First-principles data

BaNb2O6 in Pbam by DFT (r2SCAN) -> lowest zone-center optical phonon frequency (negative if imaginary) 26.50 1/cm
orthorhombic Pt2CuGa in No. 47 by MACE-MPA-0 (machine-learned potential) -> lowest zone-center optical phonon frequency (negative if imaginary) 73.08 1/cm
γ-GaSe in R3m, +1.5% shear strain between [11-20] and [1-100] by r2SCAN+D3(BJ) -> lowest zone-center optical phonon frequency (negative if imaginary) 59.22 1/cm
orthorhombic Rb3CuI2 in No. 71 by DFT-PBEsol -> lowest zone-center optical phonon frequency (negative if imaginary) 34.05 1/cm
orthorhombic ordered In0.25Ga0.75P0.75As0.25 in No. 38, [001] axis strained uniaxially by -0.5% by MACE-MPA-0+D3(BJ) (machine-learned potential) -> lowest zone-center optical phonon frequency (negative if imaginary) 63.73 1/cm
hexagonal Hf2SiO in No. 194 by BEEF-vdW -> lowest zone-center optical phonon frequency (negative if imaginary) 58.64 1/cm
In2GeS in I-42d by optB88-vdW -> lowest zone-center optical phonon frequency (negative if imaginary) 41.30 1/cm
trigonal ordered Ga0.75Al0.25P0.5As0.5 in No. 156 by DFT-PBEsol -> lowest zone-center optical phonon frequency (negative if imaginary) 49.55 1/cm
InGa2Al3Sb6 in P3m1, at 1 GPa by hybrid DFT (HSE06) -> lowest zone-center optical phonon frequency (negative if imaginary) 29.96 1/cm
monoclinic MgHfF6 in No. 12, in the MgTiF6 lattice by DFT (r2SCAN) -> lowest zone-center optical phonon frequency (negative if imaginary) -74.20 1/cm, average high-frequency dielectric constant 2.062, static refractive index n(0) averaged over directions 1.436
orthorhombic Ni5Al in No. 65, [001] axis strained uniaxially by -3% by MACE-MPA-0 (machine-learned potential) -> lowest zone-center optical phonon frequency (negative if imaginary) 156.3 1/cm
orthorhombic Zr2Co2Sn in No. 65 by hybrid DFT (HSE06) (remark: doubtful: it relaxed to a cell whose proportions differ from the given one's by over 8%) -> lowest zone-center optical phonon frequency (negative if imaginary) 87.95 1/cm